DFT results

La2V2N5 in P1
functional: r²SCAN
mean electron effective mass: 2.50 m_e

ordered ZnTe0.2Se0.8 in I-4m2, no. 119, tellurium-site vacancy
functional: r2SCAN with HSE06 band edges
zero phonon line (hole capture at charge +1): 1.41 eV
relaxation energy (hole capture at charge +1): 1.17 eV
mean phonon energy (hole capture at charge +1): 13 meV
lower bound on the Huang Rhys factor (hole capture at charge +1): 90.1
classical barrier to nonradiative capture (hole capture at charge +1): 0.01 eV